DFT results

At the PET-OMat-S+D3(BJ) (machine-learned potential) level, triclinic C16H8N2 [No. 2] shows a cell volume of 260.9 Å³, a number of formula units Z of 1 and a volume per atom of 10.03 Å³.
According to DFT-PBE, rhombohedral InBP2 [No. 160] has a cell volume (hexagonal axes) of 222.4 Å³ and a number of atoms in the cell of 12.
According to DFT-PBEsol, trigonal Si4Ge3Sn [No. 156] has a cell volume of 181.8 Å³, a number of formula units Z of 1 and a volume per atom of 22.73 Å³.
At the DFT-r2SCAN level, tetragonal Ta2NbW2Mo intermetallic [No. 107] shows a cell volume (24 atoms) of 402.6 Å³.
According to DFT-PBEsol, tetragonal La11Se12S4 [No. 81] has a cell volume (27 atoms) of 699.0 Å³.
At the r2SCAN+rVV10 level, trigonal Ba3PtPo2 [No. 164] shows a cell volume (6 atoms) of 243.5 Å³ and a volume per atom of 40.59 Å³.
According to SevenNet-l3i5 (machine-learned potential), cubic CrIn12 intermetallic [No. 204] (remark: not the ground state) has a cell volume of 663.3 Å³, a number of atoms in the cell of 26 and a volume per atom of 25.51 Å³.
At the PET-OMAD-S (machine-learned potential) level, Sc8Au6ZnIn [C2/m] shows a cell volume (Z = 2) of 611.3 Å³ and a volume per atom of 19.10 Å³.